Na-Pt-Pb compound NaPtPb<sub>2</sub> (Cmcm) by r2SCAN => E<sub>hull</sub> 0.0 meV atom⁻¹, energy of cohesion 3.45 eV atom⁻¹, density of states at the Fermi energy 0.33 per eV per atom, γ<sub>band</sub> 3.16 mJ/(mol K²), density 10.54 g/cm³, spin-orbit-corrected formation energy per atom -0.309 eV atom⁻¹
IrNb<sub>3</sub>S<sub>8</sub> (iridium niobium sulfide) (C2/c) by r2SCAN+rVV10 => E<sub>hull</sub> 54 meV atom⁻¹, energy of cohesion 5.39 eV atom⁻¹, density of states at the Fermi energy 0.33 per eV per atom, γ<sub>band</sub> 9.5 mJ/(mol K²), density 5.22 g/cm³, spin-orbit-corrected formation energy per atom -1.011 eV atom⁻¹